| crystal | theory | U spin magnetic moment m_s [μ_B] |
|---|---|---|
| tetragonal U₃Si | AM05 | 0.00 |